Computed values

| Compound | Symmetry | Method | Result |
|---|---|---|---|
| C6H8MnO4S2 | P21212 | r2SCAN+rVV10 and HSE06 | stiffness matrix element C11 24.6 GPa; stiffness matrix element C12 24.4 GPa; stiffness matrix element C13 12.6 GPa; stiffness matrix element C22 73.2 GPa; stiffness matrix element C23 19.4 GPa; stiffness matrix element C33 41.2 GPa |
| BaPtSi2 | Pmmn | r²SCAN | stiffness matrix element C11 156 GPa; stiffness matrix element C12 87.3 GPa; stiffness matrix element C13 24.8 GPa; stiffness matrix element C22 120 GPa; stiffness matrix element C23 38.6 GPa; stiffness matrix element C33 111 GPa |
| GaSi3V12 | Pmmm | r²SCAN | stiffness matrix element C11 331 GPa; stiffness matrix element C12 133 GPa; stiffness matrix element C13 135 GPa; stiffness matrix element C22 331 GPa; stiffness matrix element C23 132 GPa; stiffness matrix element C33 330 GPa |
| cubic rubidium selenide | - | r2SCAN+rVV10 | stiffness matrix element C11 26.4 GPa; stiffness matrix element C12 11.4 GPa; stiffness matrix element C44 6.0 GPa |
| Sr5Ca3Si4 | Pm | r²SCAN | stiffness matrix element C46 -1.1 GPa |
| lead titanate | C2/c | r²SCAN | stiffness matrix element C11 88.8 GPa; stiffness matrix element C12 24.1 GPa; stiffness matrix element C13 20.3 GPa; stiffness matrix element C22 44.9 GPa; stiffness matrix element C23 18.1 GPa; stiffness matrix element C33 164 GPa |
| Ca2Ge4MgPt3 | P-4m2 | r²SCAN | stiffness matrix element C11 132 GPa; stiffness matrix element C12 68.5 GPa; stiffness matrix element C13 94.0 GPa; stiffness matrix element C33 146 GPa; stiffness matrix element C44 37.7 GPa; stiffness matrix element C66 24.9 GPa |
| strontium pyroborate | P-1 | r²SCAN | stiffness matrix element C11 107 GPa; stiffness matrix element C12 53.9 GPa; stiffness matrix element C13 68.8 GPa; stiffness matrix element C22 125 GPa; stiffness matrix element C23 50.8 GPa; stiffness matrix element C33 140 GPa |
| Ga2LaPdPt | P4/nmm | r²SCAN | stiffness matrix element C11 167 GPa; stiffness matrix element C12 77.4 GPa; stiffness matrix element C13 110 GPa; stiffness matrix element C33 142 GPa; stiffness matrix element C44 27.4 GPa; stiffness matrix element C66 -0.9 GPa |
| La2Pt3AgSi4 | P-4m2 | r²SCAN | stiffness matrix element C11 234 GPa; stiffness matrix element C12 74.4 GPa; stiffness matrix element C13 109 GPa; stiffness matrix element C33 219 GPa; stiffness matrix element C44 77.6 GPa; stiffness matrix element C66 45.8 GPa |
| Sr5MnN5 | C2/m | r²SCAN | stiffness matrix element C11 99.3 GPa; stiffness matrix element C12 31.4 GPa; stiffness matrix element C13 20.9 GPa; stiffness matrix element C22 104 GPa; stiffness matrix element C23 30.5 GPa; stiffness matrix element C33 71.7 GPa |
| Ge2NbSb2V | P4mm | r²SCAN | stiffness matrix element C11 236 GPa; stiffness matrix element C12 75.4 GPa; stiffness matrix element C13 66.1 GPa; stiffness matrix element C33 269 GPa; stiffness matrix element C44 92.1 GPa; stiffness matrix element C66 115 GPa |